Compound; Symmetry; Functional; Result
TbCu2Ge2; I4/mmm; DFT (r2SCAN); "absorptive part of the interband relative permittivity at 3 eV 13; absorptive part of the interband relative permittivity at 5 eV 10"
Hf5Al11; P4mm; DFT (r2SCAN); "absorptive part of the interband relative permittivity at 0.5 eV 63; absorptive part of the interband relative permittivity at 0.75 eV 47; absorptive part of the interband relative permittivity at 1 eV 36; absorptive part of the interband relative permittivity at 1.25 eV 32; absorptive part of the interband relative permittivity at 1.5 eV 30; absorptive part of the interband relative permittivity at 2 eV 27"
ZrRhSi3; Cmmm; DFT (r2SCAN); "absorptive part of the interband relative permittivity at 3 eV 15; absorptive part of the interband relative permittivity at 5 eV 12"
Sr3CaZn4; P4/mmm; DFT (r2SCAN); "absorptive part of the interband relative permittivity at 0.5 eV 69; absorptive part of the interband relative permittivity at 0.75 eV 39; absorptive part of the interband relative permittivity at 1 eV 15; absorptive part of the interband relative permittivity at 1.25 eV 8.8; absorptive part of the interband relative permittivity at 1.5 eV 7.4; absorptive part of the interband relative permittivity at 2 eV 11"
Y2Cu4GaAl3; P-4m2; DFT (r2SCAN); "absorptive part of the interband relative permittivity at 3 eV 10; absorptive part of the interband relative permittivity at 5 eV 8.4"
CaMg5Ga2; Immm; DFT (r2SCAN); "absorptive part of the interband relative permittivity at 0.5 eV 37; absorptive part of the interband relative permittivity at 0.75 eV 27; absorptive part of the interband relative permittivity at 1 eV 24; absorptive part of the interband relative permittivity at 1.25 eV 24; absorptive part of the interband relative permittivity at 1.5 eV 33; absorptive part of the interband relative permittivity at 2 eV 27"
La2Ir2Au; Immm; DFT (r2SCAN); "absorptive part of the interband relative permittivity at 3 eV 18; absorptive part of the interband relative permittivity at 5 eV 8.6"
Sc2Rh3Ga2; C2/m; DFT (r2SCAN); "absorptive part of the interband relative permittivity at 0.5 eV 33; absorptive part of the interband relative permittivity at 0.75 eV 33; absorptive part of the interband relative permittivity at 1 eV 29; absorptive part of the interband relative permittivity at 1.25 eV 28; absorptive part of the interband relative permittivity at 1.5 eV 23; absorptive part of the interband relative permittivity at 2 eV 19"
Sc4As2TeSe; P2/m; DFT (r2SCAN); "absorptive part of the interband relative permittivity at 3 eV 7.9; absorptive part of the interband relative permittivity at 5 eV 9.7"
Fe3B; Cmcm; DFT (r2SCAN); "absorptive part of the interband relative permittivity at 0.5 eV 66; absorptive part of the interband relative permittivity at 0.75 eV 40; absorptive part of the interband relative permittivity at 1 eV 31; absorptive part of the interband relative permittivity at 1.25 eV 27; absorptive part of the interband relative permittivity at 1.5 eV 24; absorptive part of the interband relative permittivity at 2 eV 21"
Sc3TaRh4; P4/mmm; DFT (r2SCAN); "absorptive part of the interband relative permittivity at 0.5 eV 89; absorptive part of the interband relative permittivity at 0.75 eV 58; absorptive part of the interband relative permittivity at 1 eV 29; absorptive part of the interband relative permittivity at 1.25 eV 24; absorptive part of the interband relative permittivity at 1.5 eV 18; absorptive part of the interband relative permittivity at 2 eV 11"
Nb4WGe3; I4/mcm; DFT (r2SCAN); "absorptive part of the interband relative permittivity at 0.5 eV 49; absorptive part of the interband relative permittivity at 0.75 eV 43; absorptive part of the interband relative permittivity at 1 eV 39; absorptive part of the interband relative permittivity at 1.25 eV 31; absorptive part of the interband relative permittivity at 1.5 eV 30; absorptive part of the interband relative permittivity at 2 eV 26"
LaAgAl; Imm2; DFT (r2SCAN); "absorptive part of the interband relative permittivity at 3 eV 8.9; absorptive part of the interband relative permittivity at 5 eV 6.7"
MgAgZn2; I-4m2; DFT (r2SCAN); "absorptive part of the interband relative permittivity at 3 eV 9.0; absorptive part of the interband relative permittivity at 5 eV 1.7"
MgRhCu2; I-4m2; DFT (r2SCAN); "absorptive part of the interband relative permittivity at 0.5 eV 38; absorptive part of the interband relative permittivity at 0.75 eV 24; absorptive part of the interband relative permittivity at 1 eV 23; absorptive part of the interband relative permittivity at 1.25 eV 20; absorptive part of the interband relative permittivity at 1.5 eV 21; absorptive part of the interband relative permittivity at 2 eV 18"
Ca2IrSi2; C2/m; DFT (r2SCAN); "absorptive part of the interband relative permittivity at 3 eV 12; absorptive part of the interband relative permittivity at 5 eV 6.8"